Calculated properties

compound; space group; case; theory; remark; result
AlB2N2P; I-4m2, no. 119; -; MACE-MPA-0 (machine-learned potential); -; "stiffness matrix element C44 110.8 GPa; Poisson's ratio (Hill) 0.257; calculated Vickers hardness (empirical relation) 13.69 GPa"
costibite CoSbS; Pmn21; -; HSE06 + spin-orbit coupling; -; "intrinsic Seebeck coefficient along the c axis at 300 K 146 μV K⁻¹; intrinsic Seebeck coefficient along the c axis at 600 K 77 μV K⁻¹; intrinsic Seebeck coefficient along the c axis at 900 K 44 μV K⁻¹"
Rh2PtCu3; Amm2, no. 38; sheared by +6.75% between the [100] and [010] axes; PET-MAD-S 1.6 (machine-learned potential); -; lowest optical-branch frequency at the BZ center (negative for an imaginary mode) 110.7 cm^-1
CaIrPtSiGe; Pmm2, no. 25; superlattice, 1/1 stacking; r²SCAN; -; average distance between Ge and its 4 nearest neighbours 2.476 Å
CuAl3O6; R3, no. 146; -; r²SCAN; -; E_f -2.60 eV atom⁻¹
K6Co2O7; P21/c, no. 14; -; r2SCAN+U; -; calculated energy band gap 1.89 eV
BeCoI4; I-4; -; HSE06; -; "calculated direct band gap 3.12 eV; calculated Eg (with SOC) 2.82 eV"
TaAu5; P4/mmm; -; r²SCAN; -; E_f -0.05 eV atom⁻¹
InAl2AsSb2; P1, no. 1; neutral O interstitial (O_{i}), supercell of 48 atoms; SCAN; -; "calculated max. energy gap near EF 0.548 eV; calculated electronic gap between occupied and empty levels 0.000 eV"
NbAs2; C2/m; W substituting for Nb, 1 in 16; HSE06; doubtful: it includes the strain energy of another functional's geometry; substitution energy E_sub 1.55 eV
Na2Sr5Cl12; C2/m, no. 12; -; r2SCAN+rVV10; -; "E above hull 58 meV/atom; atomisation energy per atom 4.17 eV atom⁻¹; density ρ 2.83 g cm⁻³"
Mn2GeBr6; C2/m, no. 12; -; PBEsol+DMFT; -; "long-time d-shell moment in the paramagnet (maximum over sites) 4.870 μ_B; max. d-shell μ_inst 4.883 μ_B"